| formula | space group | case | functional | remark | result |
|---|---|---|---|---|---|
| Be<sub>2</sub>C<sub>3</sub> | Pnnm | under uniaxial strain of +2.4% in the [010] direction | PBEsol | - | lowest ω<sub>opt</sub>(Γ) (< 0 if imaginary) 249.9 1/cm; mean electronic dielectric constant ε<sub>∞</sub> 7.577; static refractive index n(0) averaged over directions 2.753 |
| Cs<sub>4</sub>Au<sub>2</sub>PBi | Amm2 | - | r²SCAN | - | lowest ω<sub>opt</sub>(Γ) (< 0 if imaginary) 23.13 1/cm; mean electronic dielectric constant ε<sub>∞</sub> 6.516; static refractive index n(0) averaged over directions 2.553 |
| HfSnO<sub>4</sub> | Cmmm | - | PBEsol | - | lowest ω<sub>opt</sub>(Γ) (< 0 if imaginary) 119.2 1/cm; average lattice thermal conductivity at 300 K 30.20 W/mK; average lattice thermal conductivity of the isotopically pure crystal at 300 K 30.75 W/mK |
| Ti<sub>2</sub>RhAl<sub>8</sub> | P4/mmm | - | SevenNet-0 (machine-learned potential) | - | lowest ω<sub>opt</sub>(Γ) (< 0 if imaginary) 75.51 1/cm |
| Co<sub>2</sub>FeSn<sub>3</sub> | Cmmm | - | r²SCAN | not the ground state; doubtful: it relaxed to a cell whose proportions differ from the given one's by over 8% | lowest ω<sub>opt</sub>(Γ) (< 0 if imaginary) 81.28 1/cm |
| ZrTaTiSi6 | P2 | - | PBEsol | - | lowest ω<sub>opt</sub>(Γ) (< 0 if imaginary) 113.0 1/cm; electron-phonon coupling strength λ 0.249; average distance an electron travels between collisions at 300 K 14.36 nm |
| CuAl<sub>4</sub>Si | I4<sub>1</sub>/amd | - | PBEsol | - | lowest ω<sub>opt</sub>(Γ) (< 0 if imaginary) 146.8 1/cm; 300 K lattice-scattering resistivity in the basal plane 12.30 μΩ cm; phonon-limited resistivity along the c axis at 300 K 12.67 μΩ cm; electron-phonon coupling strength λ 0.392; average distance an electron travels between collisions at 300 K 10.65 nm |
| SnZnHg4Se4Te2 | Cm | at 4 GPa | r²SCAN | - | lowest ω<sub>opt</sub>(Γ) (< 0 if imaginary) 13.47 1/cm |
| Au₂CsK₂P₂Rb | Pm, No. 6 | (001) plane strained biaxially by -1% | PBEsol | - | lowest ω<sub>opt</sub>(Γ) (< 0 if imaginary) 43.68 1/cm |
| YZrGe | P4/nmm | - | PET-OMat-S (machine-learned potential) | - | lowest ω<sub>opt</sub>(Γ) (< 0 if imaginary) 98.28 1/cm |
| AlAg<sub>2</sub> | I4/mmm | - | PBEsol | - | lowest ω<sub>opt</sub>(Γ) (< 0 if imaginary) 126.8 1/cm |
| La<sub>2</sub>NiGaC | P4/mmm | - | PET-OMat-S (machine-learned potential) | - | lowest ω<sub>opt</sub>(Γ) (< 0 if imaginary) 38.64 1/cm |
| Co<sub>2</sub>Ni<sub>4</sub>AlGe<sub>5</sub> | I4/mmm | - | PBEsol | - | lowest ω<sub>opt</sub>(Γ) (< 0 if imaginary) 60.03 1/cm |
| cubic double perovskite Sr<sub>2</sub>MnTeO<sub>6</sub> | - | - | r²SCAN | not the ground state | lowest ω<sub>opt</sub>(Γ) (< 0 if imaginary) -140.2 1/cm |
| NbGa | Cmcm | -0.5% isotropic strain within the (010) plane | r²SCAN | - | lowest ω<sub>opt</sub>(Γ) (< 0 if imaginary) 95.77 1/cm |
| TiNH | F-43m | +3% [001]/[110] shear strain | PET-OMat-S (machine-learned potential) | - | lowest ω<sub>opt</sub>(Γ) (< 0 if imaginary) 310.3 1/cm |